Calculated properties

Formula; Functional; Remark; Result
film of Sn(100) [I41/amd] on NbGa3(101) [I4/mmm]; r²SCAN+rVV10; -; "W_sep 1.79 J/m²; minimum distance across the interface d_min 2.60 Å; Φ(Sn) − Φ(NbGa3) -0.452 eV"
film of BaNb4O6(001) [P4/mmm] on LaOCl(001) [P4/nmm]; r²SCAN+rVV10; this method failed a lab check: work of separation; W_sep 0.696 J/m²
R-3m TlBiTe2(01-12) on R-3m KNdS2(10-14); r²SCAN+rVV10; -; "W_sep 0.250 J/m²; minimum distance across the interface d_min 3.50 Å; interfacial dipole 0.278 eV"
Im-3m Na(110) on P63/mmc Ta2GaC(0001); r²SCAN+rVV10; -; "W_sep 1.61 J/m²; minimum distance across the interface d_min 2.89 Å; Φ(Na) − Φ(Ta2GaC) -1.49 eV"
film of GeO2(10-10) [P3121] on CaCO3(10-11) [R-3c]; r²SCAN+rVV10; -; "W_sep 1.60 J/m²; minimum distance across the interface d_min 1.81 Å; interfacial dipole 2.27 eV"
film of Ca(100) [Fm-3m] on MgMoN2(10-10) [P63/mmc], fit 2; r²SCAN+rVV10; this method failed a lab check: work of separation; W_sep 1.44 J/m²
film of BaMg2P2(0001) [P-3m1] on Mg2Ge(111) [Fm-3m]; r²SCAN+rVV10; -; "W_sep 1.67 J/m²; minimum distance across the interface d_min 2.60 Å; interfacial dipole 0.133 eV"
film of Ir(111) [Fm-3m] on HfB2(0001) [P6/mmm]; r²SCAN+rVV10; -; "W_sep 6.39 J/m²; minimum distance across the interface d_min 2.58 Å; Φ(Ir) − Φ(HfB2) 0.816 eV"
film of Ti5Si3(10-10) [P63/mcm] on Ba3GeO(010) [Pnma]; r²SCAN+rVV10; this method failed a lab check: work of separation; W_sep 1.73 J/m²
Fm-3m Pt(111) on P63/mmc GaS(0001), fit 2; r²SCAN+rVV10; this method failed a lab check: work of separation; W_sep 0.787 J/m²
F-43m SiC(110) on Pbcn AlTaO4(010); r²SCAN+rVV10; -; "W_sep 1.82 J/m²; minimum distance across the interface d_min 1.68 Å; interfacial dipole 2.10 eV"
film of Ti5Se4(100) [I4/m] on NaCl(100) [Fm-3m], fit 3; r²SCAN+rVV10; this method failed a lab check: work of separation; W_sep 0.162 J/m²
film of Ta2O5(100) [C2/c] on InGaZnO4(11-20) [R3m]; r²SCAN+rVV10; -; "W_sep 1.06 J/m²; minimum distance across the interface d_min 1.98 Å; interfacial dipole 1.21 eV"
film of SiGe(110) [F-43m] on MgAl2C2(10-11) [P-3m1]; r²SCAN+rVV10; -; "W_sep 1.43 J/m²; minimum distance across the interface d_min 1.85 Å; interfacial dipole 1.67 eV"
I4/mcm Fe2B(211) on Fd-3m Si(110); r²SCAN+rVV10; this method failed a lab check: work of separation; W_sep 3.21 J/m²
R-3 BaSnF6(10-10) on Pna21 CdP2(100); r²SCAN+rVV10; -; "W_sep 0.329 J/m²; minimum distance across the interface d_min 2.53 Å; interfacial dipole -0.246 eV"
film of Si(110) [Fd-3m] on Gd2O3(110) [Ia-3]; r²SCAN+rVV10; -; "W_sep 2.04 J/m²; minimum distance across the interface d_min 1.71 Å; interfacial dipole 3.53 eV"
film of Rb2S3(110) [Cmc21] on MnO(100) [Fm-3m]; r²SCAN+rVV10; -; "W_sep 0.40 J/m²; minimum distance across the interface d_min 2.58 Å; interfacial dipole -0.77 eV"
film of Cr(100) [Im-3m] on Cu(100) [Fm-3m], fit 4; r²SCAN+rVV10; -; "W_sep 2.84 J/m²; minimum distance across the interface d_min 2.42 Å; Φ(Cr) − Φ(Cu) -0.813 eV"
film of ZnGeP2(110) [I-42d] on Ga2AsP(100) [P-4m2] [zincblende (110)]; r²SCAN+rVV10; -; "W_sep 1.99 J/m²; closest atomic contact across the interface 2.34 Å; interfacial dipole 0.15 eV"
film of ScSb(100) [Fm-3m] on ThOSe(001) [P4/nmm], fit 2; r²SCAN+rVV10; this method failed a lab check: work of separation; W_sep 0.329 J/m²
film of Ta(110) [Im-3m] on W(110) [Im-3m]; r²SCAN+rVV10; -; "W_sep 7.13 J/m²; minimum distance across the interface d_min 2.82 Å; Φ(Ta) − Φ(W) 0.151 eV"
film of 6H SiC(0001)B on V2O5(001) [P21/m]; r²SCAN+rVV10; -; "W_sep 1.33 J/m²; minimum distance across the interface d_min 1.61 Å; interfacial dipole -2.19 eV"
film of NiSi2(110) [Fm-3m] on Ca3BiN(110) [Pm-3m]; r²SCAN+rVV10; this method failed a lab check: work of separation; W_sep 1.07 J/m²